trigonal AgPtSr6 (P-3) / DFT-LDA / DOS near EF (about ±0.4 eV): 0.620 states/eV per atom
monoclinic C3FeS6Ta6 (C2/m) / MS0 (remark: doubtful: a missing or small moment may come from starting with too little spin, or none) / DOS near EF (about ±0.4 eV): 0.242 states/eV per atom
hexagonal Pt2Si3 (P6_3/mmc), nickel incorporated on the platinum sublattice (NiPt), 1 of 16 replaced / AM05 / DOS near EF (about ±0.4 eV): 0.291 states/eV per atom
trigonal BV2 (P-3m1) / r2SCAN meta-GGA / DOS near EF (about ±0.4 eV): 0.675 states/eV per atom
orthorhombic GeHfSi2TiV (Pmmn) / r2SCAN meta-GGA / DOS near EF (about ±0.4 eV): 0.616 states/eV per atom / maximum phonon frequency at Γ (simulation cell): 382.9 cm^-1
triclinic PdPt3Si4 (P-1), -4.5% [100] uniaxial strain, lateral dimensions fixed / HISS+SOC / DOS near EF (about ±0.4 eV): 0.187 states/eV per atom
tetragonal CuRh3 (I4/mmm), neutral copper-on-rhodium antisite (CuRh) (site 1 of 2), supercell of 32 atoms / DFT (PBEsol) / DOS near EF (about ±0.4 eV): 1.231 states/eV per atom
trigonal NbO9Sr3Ti2 (P-3m1), neutral titanium-on-strontium antisite (TiSr) (site 2 of 2), supercell of 30 atoms / HSE06 hybrid DFT / DOS near EF (about ±0.4 eV): 0.183 states/eV per atom
AmP (R-3m) / DFT-LDA (remark: not the ground state) / DOS near EF (about ±0.4 eV): 2.128 states/eV per atom / largest local spin magnetic moment μ_spin: 5.897 μ_B
tetragonal Al3Zr5 (I4/mcm), under uniaxial strain of -0.75% in the [001] direction / BEEF-vdW (remark: doubtful: the average over energy may be far from the value at the Fermi level itself, and can even change the other way) / DOS near EF (about ±0.4 eV): 1.113 states/eV per atom
triclinic O8TiV3 (P1), tantalum incorporated on the vanadium sublattice (Ta_V) (site 1 of 3), 1 of 9 replaced / HSE06 hybrid DFT (remark: doubtful: the cell isn't fully relaxed) / DOS near EF (about ±0.4 eV): 0.000 states/eV per atom / net magnetic moment of the simulation cell (spin only): 9 μ_B / largest local spin magnetic moment μ_spin: 1.505 μ_B
trigonal AuGa3Ge2La3 (P31m), mercury incorporated on the gold sublattice (HgAu), 1 of 6 replaced / HISS / DOS near EF (about ±0.4 eV): 0.354 states/eV per atom